Calculated properties

| formula | symmetry | system | method | result | lab value |
|---|---|---|---|---|---|
| RuCuZn2 | Fm-3m | - | DFT-r2SCAN | ruthenium 4d occupation number per atom 8.1; barycentre of the filled part of the Ru 4d band referenced to the Fermi energy -1.78 eV; copper 3d occupation number per atom 9.8; barycentre of the filled part of the Cu 3d band referenced to the Fermi energy -3.18 eV; zinc 3d occupation number per atom 10; barycentre of the filled part of the Zn 3d band referenced to the Fermi energy -7.25 eV | - |
| cubic BaZrO3 | Pm-3m | +4.5% shear strain between [110] and [001] | SG4 | minimum optical phonon frequency ω_min at the Γ point (imaginary modes negative) 69.81 1/cm; direction-averaged optical dielectric constant 4.949; direction-averaged n(0) 2.225 | unstrained BaZrO3 (Pm-3m): electronic permittivity 4 |
| Ca2NiIr2 | Immm | - | DFT-r2SCAN | nickel 3d occupation number per atom 8.9; barycentre of the filled part of the Ni 3d band referenced to the Fermi energy -1.43 eV; iridium 5d occupation number per atom 8.3; barycentre of the filled part of the Ir 5d band referenced to the Fermi energy -2.96 eV | - |
| Ti2NiGa2 | P4/mbm | - | DFT-r2SCAN | average Bader volume of Ti 11.4 Å^3; average Bader volume of Ni 16.7 Å^3; average Bader volume of Ga 17.4 Å^3 | - |